Simulation summary

Compound & Space group & Case & Method & Result \\
\hline
La$_{6}$SnSe$_{5}$ & #12 & Mössbauer hyperfine parameters of 119Sn & r2SCAN+rVV10 & Sn isomer shift relative to CaSnO$_{3}$ or SnO$_{2}$ 1.99 mm/s; Sn Mössbauer ΔE$_{Q}$ -0.03 mm/s \\
CeSn$_{3}$ & #221 & - & DFT-r2SCAN & unscreened Drude plasma energy 6.42 eV; ħω of the lowest plasmon 13.85 eV; LSPR quality factor −ε′/ε″ (λ = 633 nm) 0.55; solar absorptance of an opaque sample 28 %; visible light transmittance of a 10 nm film 17 %; interband ε$_{2}$ averaged over 800–2500 nm 44 \\
HfFe$_{4}$Pt & #216 & Ta$_\text{Hf}$, on 1 of 4 sublattice sites & DFT-PBEsol & energy of substitution 0.34 eV \\
Pt$_{6}$AgZn$_{10}$ & #162 & - & DFT-r2SCAN & average Pt Bader charge -0.92 e; average Ag Bader charge 0.06 e; average Zn Bader charge 0.55 e \\
CeAgBr$_{6}$ & #2 & - & r2SCAN+rVV10 & 4d-projected electron count per Ag site in the occupied bands 9.6; occupied Ag 4d band centre relative to the VBM -3.54 eV; 5d-projected electron count per Ce site in the occupied bands 2.1; 4f-projected electron count per Ce site in the occupied bands 1.0; occupied Ce 4f band centre relative to the VBM -1.11 eV; 4p-projected electron count per Br site in the occupied bands 5.2 \\
Sc$_{6}$Sb$_{2}$P & #189 & - & DFT-r2SCAN & enthalpy of formation -0.98 eV per atom \\
Li2O & P42/mnm & electrons & HSE06 + SOC & Seebeck coefficient (1e+18 cm⁻³ doping, 900 K) -631 μV/K; Seebeck coefficient (1e+19 cm⁻³ doping, 900 K) -433 μV/K; Seebeck coefficient (1e+20 cm⁻³ doping, 900 K) -240 μV/K; Seebeck coefficient (1e+21 cm⁻³ doping, 900 K) -85 μV/K \\
Mn$_{2}$Cu$_{2}$Al$_{3}$ & #65 & - & DFT-r2SCAN & magnetic moment per atom 0.00 Bohr magnetons per atom \\